With DFT-PBEsol, we obtain for Ca2SSe in R-3m, rhombohedral (under biaxial strain of -1.5% in the (0001) plane) a lowest zone-centre optic mode frequency (negative when imaginary) of 152.3 cm^-1, a relative permittivity εr (electronic contribution, averaged over directions) of 5.610, a κl,avg (300 K) of 11.30 W/mK, a lattice thermal conductivity κ⊥ (normal to c) at 300 K of 11.41 W/mK, a c-axis component of the lattice thermal conductivity tensor at 300 K of 11.09 W/mK and a lattice thermal conductivity (κxx + κyy + κzz)/3 at 300 K with one isotope per element of 12.05 W/mK.

Calculations on Bi2FeBa3O9 in P-3m1, trigonal ([11-20], [1-100] shear strain component = +4.5%) with PET-OMat-S (machine-learned potential) yield a lowest zone-centre optic mode frequency (negative when imaginary) of 48.13 cm^-1.

Calculations on MgLaPtIn3 in Pmma with MACE-MPA-0 (machine-learned potential) yield a lowest zone-centre optic mode frequency (negative when imaginary) of 54.14 cm^-1.

With DFT-PBEsol, we obtain for GaInSb2 in Pmc2_1, orthorhombic a lowest zone-centre optic mode frequency (negative when imaginary) of 29.49 cm^-1, a κl,avg (300 K) of 9.659 W/mK and a lattice thermal conductivity (κxx + κyy + κzz)/3 at 300 K with one isotope per element of 9.718 W/mK. As measured, Ga0.5In0.5Sb (alloy, F-43m) has a thermal conductivity of 0.053 W/(cm K) (polycrystal, 300 K).

With DFT-PBEsol, we obtain for Cu4Ti3Mg in R-3m, rhombohedral a lowest zone-centre optic mode frequency (negative when imaginary) of 89.67 cm^-1.

With DFT-PBEsol, we obtain for CaZn4Se4Te in Imm2 a lowest zone-centre optic mode frequency (negative when imaginary) of 23.29 cm^-1.

With DFT-PBEsol, we obtain for SrGaAlS4 in P4/nbm (on the lattice of SrGaAlSe4) a lowest zone-centre optic mode frequency (negative when imaginary) of 47.90 cm^-1, a relative permittivity εr (electronic contribution, averaged over directions) of 4.815, a n_avg (long-wavelength limit, mean over directions) of 2.194 and an optical anisotropy Δn (ne − no) of 0.221.

Calculations on AlNiGe in F-43m, cubic (at 4 GPa) with DFT-r2SCAN yield a lowest zone-centre optic mode frequency (negative when imaginary) of 224.7 cm^-1.

With DFT-r2SCAN, we obtain for ZrSi2C3 in Imm2 (+3% uniaxial strain along [010], other dimensions held) a lowest zone-centre optic mode frequency (negative when imaginary) of 177.8 cm^-1.

Calculations on Ga3BP4 in R3m, rhombohedral (uniaxial strain ε = +1% along [0001]) with DFT-PBEsol yield a lowest zone-centre optic mode frequency (negative when imaginary) of 68.97 cm^-1.

With DFT-r2SCAN, we obtain for InCu2Rh in P4/mmm, tetragonal (uniaxial ε_[001] = +2.4%, ε⊥ = 0) a lowest zone-centre optic mode frequency (negative when imaginary) of 114.4 cm^-1.

With rVV10, we obtain for Ga2In2STe3 in P3m1, trigonal a lowest zone-centre optic mode frequency (negative when imaginary) of 17.05 cm^-1.

Calculations on Nb3B4 in Immm, orthorhombic (under biaxial strain of -2.4% in the (100) plane) with HISS yield a lowest zone-centre optic mode frequency (negative when imaginary) of 211.6 cm^-1.

Calculations on cinnabar-type CdTe in P3121 (-0.5% uniaxial strain along [1-100]) with DFT (LDA) yield a lowest zone-centre optic mode frequency (negative when imaginary) of 25.33 cm^-1.

Calculations on Ga4InP2As3 in R3m, rhombohedral with DFT-r2SCAN yield a lowest zone-centre optic mode frequency (negative when imaginary) of 43.61 cm^-1.

Calculations on IrRuTiMg in F-43m, cubic (under biaxial strain of +1% in the (111) plane) with DFT-HSE06 yield a lowest zone-centre optic mode frequency (negative when imaginary) of 169.6 cm^-1.

Calculations on WBaF6 in P312, trigonal with PET-MAD-S 1.6 (machine-learned potential) yield a lowest zone-centre optic mode frequency (negative when imaginary) of -29.13 cm^-1.

With DFT-r2SCAN, we obtain for tialite (TiAl2O5) (+1.5% biaxial strain parallel to (100), zero out-of-plane strain) a lowest zone-centre optic mode frequency (negative when imaginary) of 134.0 cm^-1, a relative permittivity εr (electronic contribution, averaged over directions) of 3.866 and a n_avg (long-wavelength limit, mean over directions) of 1.966. When unstrained TiAl2O5 (Cmcm) is measured, the refractive index is 2.06 (at 589 nm, greatest principal value).

Calculations on V2Sr2O7 in C2/m, monoclinic with DFT-PBEsol yield a lowest zone-centre optic mode frequency (negative when imaginary) of 64.82 cm^-1, a relative permittivity εr (electronic contribution, averaged over directions) of 3.533, a κl,avg (300 K) of 2.559 W/mK, a lattice thermal conductivity (κxx + κyy + κzz)/3 at 300 K with one isotope per element of 2.562 W/mK and a n_avg (long-wavelength limit, mean over directions) of 1.880.

Calculations on Ga2Sc2AlN5 in R-3m, rhombohedral with DFT-r2SCAN yield a lowest zone-centre optic mode frequency (negative when imaginary) of 98.50 cm^-1 and a lattice thermal conductivity κ⊥ (normal to c) at 300 K of 8.872 W/mK.

With DFT-HSE06, we obtain for CrGe4 in Im-3m, cubic a lowest zone-centre optic mode frequency (negative when imaginary) of -62.64 cm^-1.

Calculations on Al5PBi2Sb2 in R3m, rhombohedral (under biaxial strain of +1.6% in the (0001) plane) with DFT-r2SCAN yield a lowest zone-centre optic mode frequency (negative when imaginary) of 31.26 cm^-1.

Calculations on Sn3Se2Te in P2_1/m, monoclinic with DFT-r2SCAN yield a lowest zone-centre optic mode frequency (negative when imaginary) of -33.55 cm^-1.

Calculations on GaZnRhIr in F-43m, cubic (under biaxial strain of +1.5% in the (110) plane) with DFT-r2SCAN yield a lowest zone-centre optic mode frequency (negative when imaginary) of 152.8 cm^-1.